formula  symmetry  theory  result
CsRb3PbCl6  R-3c  PET-MAD-S 1.6+D3(BJ) (machine-learned potential)  mean atomic volume 33.9 Å3/atom
Rb2P3  Fmmm  r2SCAN+rVV10  ΔE_f -0.57 eV per atom